C18H10Br2N2O4 in P2_1/c
functional: r2SCAN+rVV10
formation energy relative to the convex hull: 322 meV atom⁻¹
cohesive energy of the solid: 5.31 eV/atom
density: 1.97 g/cm^3